## SnAuMg2Sr (space group I4mm)
r²SCAN results
incompressibility: 50 GPa

## CH2CoO3 (space group R-3)
r2SCAN+U+rVV10 results
incompressibility: 23 GPa

## Ga5Ni2Sr (space group Immm)
PBEsol results
incompressibility: 82 GPa

## Zn2Ti5 (space group C2/m)
PET-OMat-S (machine-learned potential) results
incompressibility: 104 GPa

## Si2BP (space group I-42d)
r²SCAN results
incompressibility: 126 GPa

## Sr2ZnCuAs2 (space group P-6m2)
PET-MAD-S 1.6 (machine-learned potential) results
incompressibility: 52 GPa

## PtRh5Ta6 (space group Immm)
r²SCAN results
incompressibility: 259 GPa

## Ba3ZnMo2O9 (space group C2)
r2SCAN+U results
incompressibility: 139 GPa

## CaFePN (space group P4/nmm)
r²SCAN results
incompressibility: 136 GPa

## Sc2Zn4AgNaO8 (space group R-3m)
PBEsol results
incompressibility: 129 GPa

## TlCaSbCl6 (space group P312)
PBEsol results
incompressibility: 16 GPa

## body-centered cubic Ta
PBEsol, Reuss's bound at 300 K, on the crystal relaxed again in that results
incompressibility: 203 GPa
lab value: bulk modulus 196 GPa (bcc, single crystal, 300 K, adiabatic)